Simulation summary

La₂CoAuC (P4/mmm) by DFT (r2SCAN) → cell volume (5 atoms) 104.7 Å³
Hg₄Cu (I4/mmm) by DFT-PBEsol → unit-cell volume (Z = 2) 201.1 Å³
CaIr₂SiP (I4mm) by DFT (r2SCAN) → unit cell volume (10 atoms) 161.5 Å³
Sr₅MgSe₅S (Cm) by DFT-PBEsol → unit cell volume (Z = 2) 664.8 Å³